Computed values

Compound, Symmetry, Theory, Result
B2 Co1 O6 Sn1, #148, r2SCAN+U, ab-plane effective electron mass 0.73 m_e; conduction-band effective mass along c 1.5 m_e
Ge1 La3 S6, #36, r2SCAN+rVV10, conduction-band effective mass along c 0.53 m_e; effective mass of electrons along the crystallographic b axis 8.7 m_e; electron effective mass along the a axis 13 m_e
C10H7F3O3, #2, r2SCAN+rVV10, electron mass 2° off the [1−10] direction 3.8 m_e; electron mass 19° off the [110] direction 6.2 m_e
Br6 Li1 Np1 Pb1, #163, r2SCAN+rVV10, ab-plane effective electron mass 41 m_e; conduction-band effective mass along c 44 m_e
Br7 Rh3 Te1, #156, r2SCAN+rVV10, ab-plane effective electron mass 0.78 m_e; conduction-band effective mass along c 2.5 m_e
Cr1 I6 Sc1, #162, r2SCAN+U+rVV10, ab-plane effective electron mass 9.7 m_e; conduction-band effective mass along c 7.8 m_e
K2Mg(CO3)2 (potassium magnesium carbonate), #166, r²SCAN, ab-plane effective electron mass 1.1 m_e; conduction-band effective mass along c 1.4 m_e
Ca1 F10 Zr2, #15, r²SCAN, electron effective mass at 5° from the a axis 2.1 m_e; electron effective mass m_e* at 5° from the (001) normal 4.4 m_e